compound & space group & lab value & method & result \\
\hline
Ti2NbIn & P4/mmm, no. 123 & - & DFT (r2SCAN) & ρ_calc 6.94 g/cm3; total density of states (TDOS) at EF 0.996 per eV per atom \\
Ra2ZnBi2 & Ibam, no. 72 & - & r2SCAN+rVV10 & ρ_calc 7.80 g/cm3; E_hull (compound itself excluded from the hull) -39 meV/atom; E_coh per atom 2.86 eV/atom \\
simple cubic phosphorus & - & P (phase not stated): cohesive energy 314.6 kJ/mol, or 3.261 eV per atom (enthalpy of atomization at 298 K); P (yellow, I-43m): density 1.83 g/cm³ (288 to 293 K) & DFT (PBE) & ρ_calc 3.52 g/cm3; E_hull (compound itself excluded from the hull) 129 meV/atom; E_coh per atom 3.38 eV/atom; total density of states (TDOS) at EF 0.32 per eV per atom \\
Ba3Ir4 & R-3m, no. 166 & - & DFT (r2SCAN) & ρ_calc 8.77 g/cm3; E_coh per atom 5.19 eV/atom; total density of states (TDOS) at EF 0.58 per eV per atom \\
BaMg2Cu3 & Cmmm, no. 65 & - & DFT (r2SCAN) & ρ_calc 4.99 g/cm3; E_hull (compound itself excluded from the hull) 114 meV/atom; E_coh per atom 2.85 eV/atom; total density of states (TDOS) at EF 0.49 per eV per atom \\
B33 nickel titanium & Cmcm, no. 63 & TiNi (austenite, Pm-3m): density 6.45 g/cm³ & DFT (r2SCAN) & ρ_calc 6.54 g/cm3; E_hull (compound itself excluded from the hull) -32 meV/atom; E_coh per atom 5.07 eV/atom; total density of states (TDOS) at EF 0.39 per eV per atom \\
thorium(IV) phosphide (Th3P4) & I-43d, no. 220 & density 8.506 g/cm³ (X-ray) & r2SCAN+rVV10 & ρ_calc 8.42 g/cm3; E_hull (compound itself excluded from the hull) -103 meV/atom; E_coh per atom 6.39 eV/atom \\
NbW2Os & P42/mmc & - & DFT (r2SCAN) & ρ_calc 16.91 g/cm3; E_hull (compound itself excluded from the hull) 42 meV/atom; E_coh per atom 7.71 eV/atom; total density of states (TDOS) at EF 0.84 per eV per atom \\
heterosite iron(III) phosphate & - & density 3.672 g/cm³ (heterosite, calculated from X-ray cell) & r2SCAN+U & ρ_calc 3.64 g/cm3 \\
Li2ZrS3 & C2/c & - & DFT (PBE) & ρ_calc 3.11 g/cm3; E_hull (compound itself excluded from the hull) 17 meV/atom; E_coh per atom 4.60 eV/atom \\
TlIn3Se4 & P4/nbm, no. 125 & - & DFT (PBEsol) & ρ_calc 6.69 g/cm3; total density of states (TDOS) at EF 0.01 per eV per atom \\
Cs2PoTeO6 & Fm-3m, no. 225 & - & r2SCAN+rVV10 & ρ_calc 7.60 g/cm3; E_coh per atom 3.70 eV/atom \\
LiLuGe2O6 & P312, no. 149 & - & DFT (r2SCAN) & ρ_calc 6.92 g/cm3; E_hull (compound itself excluded from the hull) 76 meV/atom; E_coh per atom 5.47 eV/atom \\
Ni2RhBe3 & P4/mmm & - & DFT (r2SCAN) & ρ_calc 7.29 g/cm3; E_hull (compound itself excluded from the hull) 43 meV/atom; E_coh per atom 4.88 eV/atom; total density of states (TDOS) at EF 0.31 per eV per atom \\
ferruccite (sodium fluoborate) & Cmcm, no. 63 & density 2.47 g/cm³ (293.15 K) & DFT (r2SCAN) & ρ_calc 2.62 g/cm3; E_hull (compound itself excluded from the hull) -196 meV/atom; E_coh per atom 4.98 eV/atom \\
NaLi3Si4F20 & I41/a, no. 88 & - & DFT (r2SCAN) & ρ_calc 2.85 g/cm3; E_hull (compound itself excluded from the hull) 47 meV/atom; E_coh per atom 4.83 eV/atom \\